DFT results

Crystal  Symmetry  Theory  Result
Co2Pd3Ni3  Pmmm, No. 47  r²SCAN  cell volume V 100.2 Å³; number of formula units Z 1; volume per atom 12.53 Å³
AgTlSiSe4  I-4  r2SCAN+SOC  unit cell volume 370.1 Å³; number of formula units Z 2